Ga2MnSe3S [P1, triclinic]
functional: r2SCAN shifted to the HSE06 gap
refractive index at 589 nm (at 13° from c): 2.60
refractive index at 589 nm (at 22° from a): 2.63
refractive index at 589 nm (at 40° from b): 2.64

C15H13ClO5 [P-1, triclinic]
functional: r2SCAN+rVV10
mean Bader charge (C): 0.35 e
mean Bader charge (H): 0.06 e
mean Bader charge (O): -1.17 e
mean Bader charge (Cl): -0.20 e

In6P2As3Sb [P-4m2], neutral Sb-on-As antisite (site 2 of 2), 24-atom cell, from the pure elements
functional: mBEEF
remark: doubtful: it includes the strain energy of another functional's geometry
defect formation energy: 0.5 eV

TiHf2S6 [C2/m, monoclinic], interstitial titanium (Ti_i)
functional: r2SCAN+rVV10 with HSE06 band edges
remark: further charges may be stable
transition level above valence band (+4/+3): 1.23 eV
transition level below conduction band (+4/+3): 0.08 eV
transition level above valence band (+3/+2): 1.26 eV
transition level below conduction band (+3/+2): 0.04 eV
transition level above valence band (+2/+1): 1.29 eV
transition level below conduction band (+2/+1): 0.02 eV